DFT results

With derived from the RPA on the spins' coupling (on r2SCAN+U's orbitals), we obtain for MgV2O2F6 (P1, triclinic) (remark: too small to rank the orders) a ΔE_RPA = E(FM) − E(lowest antiparallel order) of 0.1 meV per magnetic atom.
With derived from the RPA on the spins' coupling (on r2SCAN+U's orbitals), we obtain for WO(PO4) (C2/c, monoclinic) a ΔE_RPA = E(FM) − E(lowest antiparallel order) of 11 meV per magnetic atom.